Calculated properties

crystal; symmetry; case; functional; remark; result
Cu2MnSiTe4; I-42m, #121; -; r2SCAN+rVV10; -; "elastic stiffness constant C11 75.9 GPa; elastic stiffness constant C12 48.9 GPa; elastic stiffness constant C13 46.2 GPa; elastic stiffness constant C33 74.3 GPa; elastic stiffness constant C44 30.0 GPa; elastic stiffness constant C66 31.5 GPa"
CsCr5S8; C2/m, #12; -; r2SCAN and HSE06; -; "position of the strongest infrared absorption band 331 cm-1; intensity of the strongest IR band 951 km/mol; IR intensity summed over all modes 4584 km/mol; max. polar LO freq. 388 cm-1"
CrB-type WB; -; B 1s core-level photoemission, reference: ZrB2, in space group 191; r2SCAN meta-GGA; -; "XPS binding energy referenced to EF 188.93 eV; chemical shift of the core level 1.03 eV; initial-state core-level shift 1.14 eV; final-state screening contribution to the chemical shift -0.11 eV"
ordered WTe1.5Se0.5; Pm, #6; calculated at 300 K; r2SCAN+rVV10; -; "median velocity of phonons carrying heat along the best-conducting direction 2.1 km s⁻¹; median relaxation time τ of the heat carriers in the direction of maximum thermal conductivity 22 ps"
Bi2ZnTiO6; Amm2, #38; -; r2SCAN meta-GGA; -; formation energy from the elements -1.9 eV per atom
SrMg2Cu; Cmcm, #63; -; r2SCAN meta-GGA; -; "spectral width of the hyperbolic regime 0.00 eV; average imaginary part of the interband relative permittivity (800–2500 nm) 33"
BaFe2Ga3; Cmcm, #63; -; r2SCAN meta-GGA; -; "PDOS(EF) of barium 5d orbitals per eV per atom of Ba 0.52; PDOS(EF) of iron 3d orbitals per eV per atom of Fe 0.94; PDOS(EF) of gallium 4s orbitals per eV per atom of Ga 0.024; PDOS(EF) of gallium 4p orbitals per eV per atom of Ga 0.21"
Sr2ZnP2; Cmc2_1, #36; Li_Sr center, Wyckoff position 4a at (0, 0.03, 0), chemical potentials most favourable to the defect; r2SCAN+rVV10 with HSE06 band edges; -; "formation energy at the VBM for charge state +1 1.81 eV; formation energy at the VBM for charge state 0 1.38 eV; formation energy at the VBM for charge state -1 1.40 eV"
TaP(101) on a HfSiO4(100) substrate; -; -; r2SCAN+rVV10; -; "minimum interfacial distance 2.10 Å; interface dipole 0.29 eV"
BaNb4O6(100) on a BiInO3(110) substrate; -; -; r2SCAN+rVV10; -; "minimum interfacial distance 1.82 Å; interface dipole -0.57 eV"
NiV2Se4; P-3m1; -; r2SCAN+rVV10; -; CBM effective mass 2.10 m₀
Ba4Ru3TaO12; R-3m, #166; -; r2SCAN meta-GGA; -; "occupation n_2p per O atom 5.0; band center ε_2p − E_VBM of occupied O states -4.22 eV"
Zr2AuGa3; R-3m, #166; (11-20) plane strained biaxially by -1.2%; r2SCAN meta-GGA; -; "unit-cell parameter a 5.260 Å; cell parameter along the c axis 12.76 Å; crystal density 9.494 g/cm3; average nearest-neighbour interatomic distance 2.765 Å; shortest Zr–neighbor distance in the first coordination shell 3.065 Å; distance from zirconium to the furthest atom in its first coordination sphere 3.261 Å"
C40 TaSi2; P6_222, #180; -; r2SCAN meta-GGA; -; "interband part of Im ε(ω) at a photon energy of 0.5 eV 43; interband part of Im ε(ω) at a photon energy of 0.75 eV 12; interband part of Im ε(ω) at a photon energy of 1 eV 8.5; interband part of Im ε(ω) at a photon energy of 1.25 eV 13; interband part of Im ε(ω) at a photon energy of 1.5 eV 19; interband part of Im ε(ω) at a photon energy of 2 eV 15"
YBi2InO6; P21/c; at 300 K; r2SCAN meta-GGA; -; "median free path of the heat carriers 30 nm; median phonon group velocity (heat-carrying modes) 2.3 km s⁻¹; median τ of heat-carrying phonons 14 ps"
CsLaMgSe3; Cmcm, #63; -; r2SCAN+rVV10; -; "energy above the hull (EAH) 24 meV per atom; E_coh 4.35 eV per atom; crystal density 4.39 g/cm3"
Ba2LaBiO6; C2/m, #12; under uniaxial strain of -4.5% in the [010] direction, other dimensions fixed; HSE06 hybrid DFT; -; "average nearest-neighbour interatomic distance 2.216 Å; shortest La–neighbor distance in the first coordination shell 2.310 Å; distance from lanthanum to the furthest atom in its first coordination sphere 2.382 Å"
Sc6Zn5Sn; Cmmm; -; r2SCAN meta-GGA; metallic, and in good metals electrons carry most of the heat; "ratio of bulk to shear moduli (K/G) 1.87; longitudinal sound velocity vL 5.17 km s⁻¹; shear wave velocity 2.89 km s⁻¹; average elastic wave velocity vm 3.22 km s⁻¹; T_Debye 358 K; κL,min 0.85 W/(m·K)"
BiAlBr6; R-3; -; HSE06+BSE; -; "Eb^exc of the direct-exciton ground state 0.511 eV; spectral position of the lowest-energy bright exciton 2.964 eV; strong-absorption onset (α = 10 μm⁻¹) 2.866 eV; reflectance at 589 nm 20.46 %; index of refraction at 589 nm 2.652"
Ca2Ge7O16; P-4b2, #117; vacancy-mediated Ca self-diffusion, ion charge: 2, path: the easiest; r2SCAN on a learned potential's paths; -; diffusion barrier 1.33 eV
Mg2ZrNb3N6; C2/m, #12; -; r2SCAN meta-GGA; -; "optical absorption per unit volume of a small spherical particle in water between 400 and 700 nm 21 μm²/μm³; optical absorption per unit volume of a small spherical particle in water between 700 and 1350 nm 5.4 μm²/μm³"
ordered Mg0.125Cd0.875O; P3m1, #156; Al_Mg center; r2SCAN with HSE06 band edges; Its formation energy is below zero at every Fermi level, so either the crystal takes up this defect in bulk, or a competing phase that would limit it isn't listed; "transition level ε(1+/0) measured from the VBM 1.44 eV; transition level ε(1+/0) measured down from the CBM 0.02 eV"
ZnRhF5; C2/c, #15; S_F center, Wyck. 4e, frac. coords [0, 0.12, 0.25]; r2SCAN with HSE06 band edges; -; "transition level ε(1+/0) measured from the VBM 1.08 eV; transition level ε(1+/0) measured down from the CBM 2.15 eV; transition level ε(0/1−) measured from the VBM 2.15 eV; transition level ε(0/1−) measured down from the CBM 1.08 eV"
Ta3Ge; P42/n; -; r2SCAN meta-GGA; -; "Ta root mean square displacement (1D RMSD) at 298 K 0.061 Å; Ge root mean square displacement (1D RMSD) at 298 K 0.062 Å"